Computed values

With r²SCAN, we obtain for tetragonal Bi₂CrO₆ (space group P4₂/mnm, no. 136) a computed energy gap including spin-orbit interaction of 0.00 eV. When Bi2CrO6 (phase not stated) is measured, the band gap is 2.05 eV.
Calculations on triclinic C₁₀H₂₂PPt (space group P1̄, no. 2) with r2SCAN+rVV10 shifted to the HSE06 gap yield a long-wavelength refractive index of 1.80, a high-frequency relative permittivity of 3.23, a refractive index at a wavelength of 589 nm of 1.84, a Δn (long-wavelength limit) of 0.125, a birefringence at 589 nm of 0.151 and an Abbe value of 23.
Calculations on rhombohedral LaAlO₃ (-4.5% biaxial strain parallel to (0001), zero out-of-plane strain) with PBEsol+D3(BJ) yield an elastic strain energy of 77.41 meV/atom and a mean in-plane stress (negative in compression) of -29.45 GPa.
With r2SCAN shifted to the HSE06 gap, we obtain for rhombohedral CuNO₃ (space group R3̄c, no. 167) a computed energy difference ΔE (absorption onset minus band gap) of 0.09 eV, an absorption threshold for vertical transitions at α = 10 μm⁻¹ of 1.84 eV, an α at 589 nm (direct transitions only) of 29 per μm and an ideal solar cell efficiency for a 0.5 μm thick absorber with direct absorption only of 27.8 %.
Calculations on monoclinic YSc₃O₆ (space group P2₁/m, no. 11) with r²SCAN yield a stiffness coefficient c46 of -9.9 GPa.
With r2SCAN+U, we obtain for cubic Fr₂CeCuCl₆ (space group Fm3̄m, no. 225) a net spin moment of 0.10 Bohr magnetons per atom.
Calculations on monoclinic PbTiO₃ (space group P2/c, no. 13) with r²SCAN yield a bulk modulus of 48 GPa. Experimentally, PbTiO3 (tetragonal perovskite, P4mm) has a bulk modulus of 82.4 GPa (powder, 298 K, Birch-Murnaghan fit, K0' fixed at 4, diamond-anvil X-ray diffraction).
Calculations on p-type transport in trigonal SrAg₂S₂ (space group P3̄m1, no. 164) with r2SCAN with spin–orbit coupling yield a Seebeck coefficient α for a doping density of 1e+18/cm³ at 900 K of 771 μV/K, a Seebeck coefficient α for a doping density of 1e+19/cm³ at 900 K of 581 μV/K, a Seebeck coefficient α for a doping density of 1e+20/cm³ at 900 K of 384 μV/K and a Seebeck coefficient α for a doping density of 1e+21/cm³ at 900 K of 195 μV/K.
With GGA-PBEsol, we obtain for orthorhombic LaAlN₂ (space group P2₁2₁2₁, no. 19) a crystal density of 5.56 g cm⁻³ and a decomposition energy (negative if stable) of 89 meV/atom.
With r²SCAN, we obtain for tetragonal La₂Pd₂AsPO₂ (space group P4mm, no. 99) (at a temperature of 300 K) (remark: metallic, and in good metals electrons carry most of the heat; the lattice part leaves out scattering by electrons, so may be too high) a phonon thermal conductivity (κ_ph) of 3.3 W/(m·K), an isotopically pure lattice thermal conductivity of 3.3 W/(m·K), a phonon thermal conductivity for a grain size of 100 nm of 2.6 W/(m·K), a lattice component of thermal diffusivity of 1.6 mm²/s, a volumetric specific heat at constant volume of 2.06 MJ/(m³ K) and an anharmonic linewidth/frequency (heat-capacity-weighted, %) of 2.9.
With HSE06 with spin–orbit coupling, we obtain for p-type transport in trigonal Ba₃CdTa₂O₉ (space group P3̄m1, no. 164) a Seebeck coefficient α for a doping density of 1e+18/cm³ at 300 K of 707 μV/K, a Seebeck coefficient α for a doping density of 1e+19/cm³ at 300 K of 510 μV/K, a Seebeck coefficient α for a doping density of 1e+20/cm³ at 300 K of 327 μV/K and a Seebeck coefficient α for a doping density of 1e+21/cm³ at 300 K of 165 μV/K.
Calculations on monoclinic C₆H₄Cl₃CsN₂O₃ (space group P2₁/m, no. 11) with r2SCAN+rVV10 (remark: has imaginary modes) yield a maximum imaginary frequency in the phonon spectrum (given as negative) of -52 cm-1 and a maximum phonon frequency of 3638 cm-1.
With r²SCAN, we obtain for TiAl3-type TaGa₃ a superconducting T_c for a Coulomb pseudopotential of 0.10 of 0.00 K and a superconducting T_c for a Coulomb pseudopotential of 0.16 of 0.00 K.
With r²SCAN, we obtain for A15 V₃Al ((001) biaxial strain, ε = +1.5%) an atomic volume of 13.8 Å³/atom.
With r2SCAN+rVV10, we obtain for CuIn2PSe2 (space group I-4m2) a mean Cu Bader volume of 15.5 Å^3, a mean In Bader volume of 21.2 Å^3, a mean P Bader volume of 29.5 Å^3 and a mean Se Bader volume of 30.2 Å^3.
With HSE, we obtain for the (111) surface plane of cubic Cs₂PoI₆ (space group Fm3̄m, no. 225) (terminated by CsI₃ over Po, from the bulk band edges) an E_vac − E_CBM of 4.14 eV.